Simulation summary

tetragonal Sn2Ni4Ca (I4/mcm) | r2SCAN meta-GGA | Fermi-level density of states g(E_F) in the presence of SOC 0.57 per eV per atom
monoclinic Na2LuC2O6F (C2/c) | r2SCAN meta-GGA | electron effective mass along b 2.1 m₀ | electron effective mass along the c axis 2.8 m₀ | electron effective mass m* parallel to the reciprocal axis a* 48 m₀
rhombohedral IrRu4 (R-3m), Cu-on-Ir substitution (Cu_Ir), substituted fraction x = 1/7 | DFT (PBEsol) | electronic DOS in a window of about ±0.4 eV centered on the Fermi energy 0.997 states/eV per atom
hexagonal HgMnSe2 (P63/mmc), neutral missing Mn atom (V_Mn), 32-atom supercell, elemental reference states | DFT (PBEsol) | formation energy 2.47 eV
tetragonal Al4BaSb2O12 (I4/m) | r2SCAN meta-GGA | average LO phonon energy 65 meV
cubic InAgScLi (F-43m) | r2SCAN meta-GGA | ΔE_f -0.41 eV/atom
Ti4Cr2Ge3C3 (C2/c) | r2SCAN meta-GGA | Fermi-level DOS projected onto Ti 3d orbitals (per eV per Ti atom) 1.12 | Fermi-level DOS projected onto Cr 3d orbitals (per eV per Cr atom) 1.29 | Fermi-level DOS projected onto Ge 4s orbitals (per eV per Ge atom) 0.027 | Fermi-level DOS projected onto Ge 4p orbitals (per eV per Ge atom) 0.21 | Fermi-level DOS projected onto C 2p orbitals (per eV per C atom) 0.081
monoclinic MgB2O4 (C2/c), calculated at 300 K | r2SCAN meta-GGA | 100 × F_cubic/F_harmonic at classical thermal displacements 10 | percentage share of four-phonon interactions in the scattering of heat-conducting phonons 6 | 100 × κ_C/(κ_P + κ_C) 2
tetragonal PdCdF4 (I4/mcm) | r²SCAN shifted to the HSE06 gap | RI (long-wavelength limit) 1.70 | high-frequency dielectric constant 2.89 | 589 nm refractive index 1.73 | long-wavelength birefringence 0.072 | Δn(589 nm) 0.082 | Abbe no. 37
AgAl3As2Se2 (P-4m2) | a thermal average over PBEsol's bands (fitted to HSE06's, with spin-orbit coupling) | conductivity effective mass of holes from the HSE06 band structure 1.004 m₀
monoclinic MnMgNa2O4 (P2/m) | r²SCAN+U | elastic constant C11 273 GPa | elastic constant C12 61.2 GPa | elastic constant C13 49.5 GPa | elastic constant C22 297 GPa | elastic constant C23 49.4 GPa | elastic constant C33 227 GPa
monoclinic Zr4PS5 (C2/m) | r2SCAN meta-GGA | cell volume per atom 21.2 Å3/atom
monoclinic Au2Ag3Pd2 (C2/m) | r2SCAN meta-GGA | avg. Bader vol. (Pd) 16.2 Å3 | avg. Bader vol. (Ag) 15.5 Å3 | avg. Bader vol. (Au) 18.6 Å3
MgSiO3 (R32), at 2 GPa | r2SCAN meta-GGA | volume change -0.856 %
tetragonal BiHg3Li4 (I4/mmm) | r2SCAN meta-GGA | shortest Li–Hg bond length 2.94 Å | shortest Li–Bi bond length 2.95 Å
w-AlN, Pd-on-Al substitution (Pd_Al), under the most favorable growth conditions for the defect | r²SCAN with HSE06 band edges | formation energy at the VBM for charge state +3 3.49 eV | formation energy at the VBM for charge state +2 3.36 eV | formation energy at the VBM for charge state +1 3.87 eV | formation energy at the VBM for charge state 0 5.31 eV | formation energy at the VBM for charge state -1 8.12 eV | formation energy at the VBM for charge state -2 11.89 eV
In2AlAsSe3 (Cm) | HSE06 hybrid DFT | calculated bandgap 1.15 eV
film of AuSn (10-11) on HgCdO2 (100) | r²SCAN+rVV10 with HSE06 band edges (remark: this method failed a lab check: a barrier's change between two metals on one substrate) | barrier height Φ_Bn 0.07 eV | barrier height Φ_Bp 1.78 eV
TiTaAl (Pnma) | r2SCAN meta-GGA | modulus of rigidity (G) 72.4 GPa | Young modulus 187 GPa | Poisson's ratio 0.29 | mass density 8.43 g/cm3 | hydrostatic bulk modulus 148 GPa | universal elastic anisotropy index 0.35
orthorhombic TiEuN2 (Pmmn) | HSE06 hybrid DFT | calculated bandgap 0.00 eV
monoclinic GaCsSe3 (P21/c), I-on-Se substitution (I_Se), crystallographic site 4e, x/a = 0.5, y/b = 0.67, z/c = 0.69 | r²SCAN+rVV10 with HSE06 band edges (remark: further charges may be stable) | ε(+/-) − E_v 1.23 eV | E_c − ε(+/-) 1.50 eV
KCuSnCl6 (P-31c) | r²SCAN+rVV10 | number of electrons in occupied 3p states per K atom 6.0 | normalized first moment of the occupied K 3p projected density of states about the VBM -13.72 eV | number of electrons in occupied 3d states per Cu atom 9.8 | normalized first moment of the occupied Cu 3d projected density of states about the VBM -0.52 eV | number of electrons in occupied 5s states per Sn atom 0.9 | normalized first moment of the occupied Sn 5s projected density of states about the VBM -8.67 eV
orthorhombic Rh3Ru3V2 (Pmmm) | r2SCAN meta-GGA | interband ε_2 at 0.5 eV 93 | interband ε_2 at 0.75 eV 60 | interband ε_2 at 1 eV 68 | interband ε_2 at 1.25 eV 65 | interband ε_2 at 1.5 eV 55 | interband ε_2 at 2 eV 57
Ti4CrFe3 (P4/mmm) | r2SCAN meta-GGA (remark: metallic, and in good metals electrons carry most of the heat) | B/G ratio 1.78 | longitudinal elastic wave velocity (v_l) 6.92 km s⁻¹ | shear wave velocity 3.92 km s⁻¹ | mean sound speed 4.36 km s⁻¹ | θ_Debye 551 K | glass limit of κ_lat 1.5 W/(m·K)